{"formula": "ordered W0.5Mo0.5SeS", "sg": "P-6m2, No. 187", "case": "S-site N, in the growth that favours it most", "xc": "r²SCAN+rVV10 with HSE06 band edges", "formation energy with Fermi level at valence band top (charge 0) [eV]": 1.71, "formation energy with Fermi level at valence band top (charge -1) [eV]": 1.79}
{"formula": "ordered Mg0.5Hg0.5Te", "sg": "I-42d, No. 122", "case": "Hg self-interstitial, in the growth that favours it most", "xc": "r²SCAN+rVV10 with HSE06 band edges", "remark": "further charges may be stable", "formation energy with Fermi level at valence band top (charge +1) [eV]": 0.62}